Simulation summary

| Compound | Space group | Theory | Result |
|---|---|---|---|
| Y5As2Se | Pnma | r2SCAN+rVV10 | G-modulus 35 GPa; tensile modulus 91 GPa |
| Y2Cu3Ga4Al | P-4m2, No. 115 | r2SCAN | G-modulus 53.0 GPa; tensile modulus 135 GPa; Poisson's coefficient ν 0.28; calculated density 6.52 g/cm³; bulk modulus under hydrostatic loading 101 GPa; universal anisotropy factor A_U 0.33 |
| half-Heusler MgNiSb | F-43m, No. 216 | r2SCAN | G-modulus 49.2 GPa; tensile modulus 126 GPa; Poisson's coefficient ν 0.28; calculated density 6.19 g/cm³; bulk modulus under hydrostatic loading 93.2 GPa; universal anisotropy factor A_U 0.00 |
| C5H2N4 | Pca21 | r2SCAN+rVV10 | G-modulus 7.7 GPa; tensile modulus 20.4 GPa; Poisson's coefficient ν 0.32; calculated density 1.52 g/cm³; bulk modulus under hydrostatic loading 17.5 GPa; universal anisotropy factor A_U 1.4 |
| La2Cu5Ge3 | P4mm | r2SCAN | G-modulus 44 GPa; tensile modulus 115 GPa |
| YAg4 | I4/m, No. 87 | r2SCAN | G-modulus 27.3 GPa; tensile modulus 74.3 GPa; Poisson's coefficient ν 0.36; calculated density 8.96 g/cm³; bulk modulus under hydrostatic loading 90.2 GPa; universal anisotropy factor A_U 1.7 |
| Zn2SbAs | Pca21 | r2SCAN | G-modulus 39 GPa; tensile modulus 97 GPa |
| Ti10Ga3Sb3 | Fmm2, No. 42 | r2SCAN | G-modulus 74 GPa; tensile modulus 187 GPa |
| Y2MgAl | Fm-3m | r2SCAN | G-modulus 39.6 GPa; tensile modulus 96.3 GPa; Poisson's coefficient ν 0.22; calculated density 3.80 g/cm³; bulk modulus under hydrostatic loading 56.9 GPa; universal anisotropy factor A_U 1.9 |
| NiPt3Ga | Cmcm, No. 63 | r2SCAN | G-modulus 73.8 GPa; tensile modulus 200 GPa; Poisson's coefficient ν 0.35; calculated density 16.8 g/cm³; bulk modulus under hydrostatic loading 227 GPa; universal anisotropy factor A_U 0.51 |
| Fe2AsP3 | Pm, No. 6 | r2SCAN | G-modulus 156 GPa; tensile modulus 362 GPa; Poisson's coefficient ν 0.16; calculated density 5.87 g/cm³; bulk modulus under hydrostatic loading 174 GPa; universal anisotropy factor A_U 0.43 |
| YCu6Al6 | Immm | r2SCAN | G-modulus 85 GPa; tensile modulus 208 GPa |
| Cs3PtH5 | P4/mbm | r2SCAN | G-modulus 5.2 GPa; tensile modulus 14.0 GPa; Poisson's coefficient ν 0.34; calculated density 4.80 g/cm³; bulk modulus under hydrostatic loading 14.1 GPa; universal anisotropy factor A_U 1.9 |
| Sr3NiFe2O9 | P-3m1, No. 164 | r2SCAN+U | G-modulus 94.6 GPa; tensile modulus 234 GPa; Poisson's coefficient ν 0.24; calculated density 5.69 g/cm³; bulk modulus under hydrostatic loading 149 GPa; universal anisotropy factor A_U 0.04 |
| Al2SeO6 | P321, No. 150 | r2SCAN | G-modulus 146 GPa; tensile modulus 359 GPa |
| Tl4Ag2Hg5Te8 | P-1, No. 2 | r2SCAN+rVV10 | G-modulus 11 GPa; tensile modulus 30 GPa |
| Tb2Ni3Si5 | Ibam, No. 72 | r2SCAN | G-modulus 86.0 GPa; tensile modulus 215 GPa; Poisson's coefficient ν 0.25; calculated density 7.07 g/cm³; bulk modulus under hydrostatic loading 145 GPa; universal anisotropy factor A_U 0.18 |
| Ag7Zn3Ga2 | Fmmm, No. 69 | r2SCAN | G-modulus 19.1 GPa; tensile modulus 53.8 GPa; Poisson's coefficient ν 0.41; calculated density 9.28 g/cm³; bulk modulus under hydrostatic loading 97.0 GPa; universal anisotropy factor A_U 4.4 |
| InAsTe3 | P21/m | r2SCAN+rVV10 | G-modulus 17 GPa; tensile modulus 43 GPa |
| B2ONH | C2/m | r2SCAN+rVV10 | G-modulus 28 GPa; tensile modulus 70 GPa |
| SrVHTeO6 | P21/c, No. 14 | r2SCAN | G-modulus 25.8 GPa; tensile modulus 65.5 GPa; Poisson's coefficient ν 0.27; calculated density 4.25 g/cm³; bulk modulus under hydrostatic loading 45.0 GPa; universal anisotropy factor A_U 0.62 |
| HfTaPt6 | P63/mmc, No. 194 | PBEsol | G-modulus 119 GPa; tensile modulus 312 GPa |
| Hf2Pd2Ag | P4/mbm | r2SCAN | G-modulus 47.6 GPa; tensile modulus 129 GPa; Poisson's coefficient ν 0.35; calculated density 12.2 g/cm³; bulk modulus under hydrostatic loading 145 GPa; universal anisotropy factor A_U 0.16 |
| ScHf2Ru4Al | R-3m | r2SCAN | G-modulus 85.0 GPa; tensile modulus 223 GPa; Poisson's coefficient ν 0.31; calculated density 10.9 g/cm³; bulk modulus under hydrostatic loading 195 GPa; universal anisotropy factor A_U 0.28 |